lanthanum bismuth oxide (LaBiO3) in R3c, no. 161, at 300 K | DFT-r2SCAN | phonon thermal conductivity in the a direction inside one 100 nm grain 2.2 W m-1 K-1 | b-axis κ_ph within one 100 nm crystallite 2.2 W m-1 K-1 | grain-interior phonon thermal conductivity parallel to c at 100 nm grain size 1.8 W m-1 K-1
amorphous Hf50Si23Lu14Al13 oxide | r2SCAN+rVV10 (remark: a learned potential made the glass) | c_v (harmonic, 100 K) 0.134 J/(g K) | c_v (harmonic, 150 K) 0.200 J/(g K) | c_v (harmonic, 200 K) 0.255 J/(g K) | c_v (harmonic, 250 K) 0.297 J/(g K) | c_v (harmonic, 300 K) 0.330 J/(g K) | c_v (harmonic, 400 K) 0.374 J/(g K)